MnW(PO4)2 (space group P21/m)
functional: HSE06
largest magnitude of the magnetisation integrated over one Mn-centred atomic sphere: 4.14 μB
largest magnitude of the magnetisation integrated over one W-centred atomic sphere: 0.94 μB

Cu<sub>8</sub>O<sub>7</sub> (space group Cm, monoclinic)
functional: HSE06
largest magnitude of the magnetisation integrated over one Cu-centred atomic sphere: 0.71 μB
largest magnitude of the magnetisation integrated over one O-centred atomic sphere: 0.40 μB

EuCo3O6 (space group C2/m)
functional: HSE06
largest magnitude of the magnetisation integrated over one Eu-centred atomic sphere: 5.91 μB

Ni<sub>5</sub>CrO<sub>4</sub>(BO<sub>3</sub>)<sub>2</sub> (space group Pmc2<sub>1</sub>, orthorhombic)
functional: HSE06
largest magnitude of the magnetisation integrated over one Cr-centred atomic sphere: 2.44 μB
largest magnitude of the magnetisation integrated over one Ni-centred atomic sphere: 1.71 μB
largest magnitude of the magnetisation integrated over one O-centred atomic sphere: 0.14 μB

La(SeO<sub>3</sub>)<sub>2</sub> (space group P2<sub>1</sub>/c, monoclinic)
functional: HSE06
largest magnitude of the magnetisation integrated over one O-centred atomic sphere: 0.19 μB

La<sub>2</sub>AlCrO<sub>6</sub> (space group C2/m, monoclinic)
functional: HSE06
largest magnitude of the magnetisation integrated over one Cr-centred atomic sphere: 2.41 μB

FeCr<sub>2</sub>O<sub>8</sub>(NO<sub>2</sub>) (space group C2/m, monoclinic)
functional: HSE06
largest magnitude of the magnetisation integrated over one Fe-centred atomic sphere: 4.04 μB

AgCuScF<sub>6</sub> (space group C2/c, monoclinic)
functional: HSE06
largest magnitude of the magnetisation integrated over one Cu-centred atomic sphere: 0.83 μB

MgMnSnO<sub>4</sub> (space group Imma, orthorhombic)
functional: HSE06
largest magnitude of the magnetisation integrated over one Mn-centred atomic sphere: 4.10 μB

CaFeTi(PO<sub>4</sub>)<sub>3</sub> (space group R3c, rhombohedral)
functional: HSE06
largest magnitude of the magnetisation integrated over one Fe-centred atomic sphere: 4.06 μB

RbMnSnBr<sub>5</sub> (space group C2/c, monoclinic)
functional: HSE06
largest magnitude of the magnetisation integrated over one Mn-centred atomic sphere: 4.43 μB

RbCoRhCl<sub>6</sub> (space group C2, monoclinic)
functional: HSE06
largest magnitude of the magnetisation integrated over one Co-centred atomic sphere: 2.69 μB

Ca2PaH8 (space group Immm)
functional: HSE06
largest magnitude of the magnetisation integrated over one Pa-centred atomic sphere: 0.75 μB

lithium iron orthosilicate (space group Pmn2<sub>1</sub>, orthorhombic)
functional: HSE06
largest magnitude of the magnetisation integrated over one Fe-centred atomic sphere: 3.34 μB

La2NiPdO6 (space group R-3)
functional: HSE06
largest magnitude of the magnetisation integrated over one Ni-centred atomic sphere: 1.64 μB

Cs2PbMnCl6 (space group Fm-3m)
functional: HSE06
largest magnitude of the magnetisation integrated over one Mn-centred atomic sphere: 4.47 μB